PtAgCu2 [Fm-3m]
functional: r2SCAN
cell volume V: 222.7 Å³
number of atoms in the cell: 16

MoAl4 [R-3m]
functional: PBEsol
unit cell volume (hexagonal axes, 15 atoms): 237.9 Å³

perovskite calcium metastannate
functional: PBE
cell volume V (Z = 4): 256.2 Å³
volume per atom: 12.81 Å³

La2ZnCu [Amm2]
functional: PBEsol
cell volume: 194.6 Å³
number of atoms in the cell: 8